Within r2SCAN, Sc2InGa [Fm-3m] is found to have a magnetic moment per atom of 0.0 μB/atom.

Within r2SCAN, BaMg2Tl2 [I4/mmm, No. 139] is found to have a Ba 5d contribution to N(EF) in states per eV per Ba atom of 0.53, a Tl 6s contribution to N(EF) in states per eV per Tl atom of 0.032 and a Tl 6p contribution to N(EF) in states per eV per Tl atom of 0.73.

Within r2SCAN, P2Se5 [P21/c] is found to have a lattice parameter a of 7.063 Å, a cell parameter along the b axis of 21.169 Å, a lattice constant c of 5.968 Å and a unit cell parameter beta of 114.17 °.

Within r2SCAN, the (21-30) surface of SrTa4O11 [P6322] is found to have a surface energy σ of 1.2 J m⁻².

Mg2Zn3Sn [P6_3/mmc, No. 194] was studied in r2SCAN, where its DOS at the Fermi level (SOC included) equals 0.30 per eV per atom.

Within r2SCAN+U, CsUCl5 [C2/c, No. 15] is found to have a formation enthalpy of -2.2 eV/atom.

CsZr2(AsO4)3 [R-3c] was studied in r2SCAN, where its cell volume per atom equals 16 Å³ per atom.

C3S2Cl4 [P2_1/c, No. 14] was studied in r2SCAN+rVV10, where its energy above hull (E_hull) equals 134 meV/atom, its cohesive energy of the solid equals 3.91 eV/atom and its density equals 2.06 g/cm³.